First-principles data

- La2YBi3 (Immm): r2SCAN+rVV10 Y–Bi nearest-neighbor distance 3.19 Å, La–Bi nearest-neighbor distance 3.27 Å
- Ru$_{2}$Mg$_{3}$Y$_{4}$ (P2/m): DFT (r2SCAN) elastic stiffness C46 -4.5 GPa
- La$_{5}$O$_{2}$NS$_{4}$ (C2/m), conduction-band electrons: r2SCAN with spin–orbit coupling (S²σ/τ)_max at T = 300 K 3.4 ×10¹⁰ W/(m K² s), (S²σ/τ)_max at T = 600 K 8.0 ×10¹⁰ W/(m K² s), (S²σ/τ)_max at T = 900 K 12 ×10¹⁰ W/(m K² s)
- amorphous 76.5SiO$_{2}$-19.8B$_{2}$O$_{3}$-3.7P$_{2}$O$_{5}$ (mol%): r2SCAN+rVV10 (remark: a learned potential made the glass) gravimetric density 2.119 g cm⁻³, tensile modulus 42.904 GPa, average number of nearest neighbors per cation 3.690, average bond length 1.549 Å, per-atom formation energy -2.790 eV atom⁻¹
- rhodium diarsenide (Pnnm): DFT (r2SCAN) elastic stiffness C11 254 GPa, elastic stiffness C12 84.3 GPa, elastic stiffness C13 134 GPa, elastic stiffness C22 336 GPa, elastic stiffness C23 71.5 GPa, elastic stiffness C33 167 GPa
- VHgF$_{6}$ (R$\bar{3}$): DFT (r2SCAN) volume 13.7 Å3/atom
- PbNa$_{4}$Ge$_{2}$Te$_{6}$ (C2): r2SCAN+rVV10 volume 31.1 Å3/atom
- La2AgAuSi2 (P-6m2): DFT (r2SCAN) Im ε$_{inter}$ at ħω = 0.5 eV 6.0, Im ε$_{inter}$ at ħω = 0.75 eV 9.5, Im ε$_{inter}$ at ħω = 1 eV 46, Im ε$_{inter}$ at ħω = 1.25 eV 33, Im ε$_{inter}$ at ħω = 1.5 eV 24, Im ε$_{inter}$ at ħω = 2 eV 13
- orthorhombic silver indium disulfide, (010)-oriented surface, top layer AgInS$_{2}$, then AgInS$_{2}$, from the bulk band edges: hybrid DFT (HSE06) conduction band minimum below the vacuum level 4.86 eV
- aragonite calcium carbonate, oxygen vacancy (V$_\text{O}$), site 8d at 0.09 0.03 0.82: r2SCAN with HSE06 band edges PL FWHM (300 K, electron capture, initial charge +1) 1.07 eV
- Y4GePSe2 (P2/m): DFT (r2SCAN) partial DOS of Y 4d states at E$_{F}$ per eV and Y atom 0.36, partial DOS of Ge 4s states at E$_{F}$ per eV and Ge atom 0.002, partial DOS of Ge 4p states at E$_{F}$ per eV and Ge atom 0.095, partial DOS of P 3p states at E$_{F}$ per eV and P atom 0.050, partial DOS of Se 4p states at E$_{F}$ per eV and Se atom 0.051
- Ga$_{2}$InTe$_{3}$ (C2/m), gallium vacancy (V$_\text{Ga}$), site 4i at 0.24 0 0.29, in the growth that favours it most: r2SCAN+rVV10 with HSE06 band edges (remark: further charges may be stable) formation energy at the VBM for charge state +1 1.82 eV, formation energy at the VBM for charge state 0 1.39 eV, formation energy at the VBM for charge state -1 1.44 eV, formation energy at the VBM for charge state -2 2.87 eV, formation energy at the VBM for charge state -3 4.31 eV